At the HSE level, MgCdF4 (space group I41md, tetragonal) (remark: doubtful: it includes the strain energy of another functional's geometry) shows an energy of mixing from MgF2 and CdF2 in the P42/mnm structure of 31.66 meV/atom.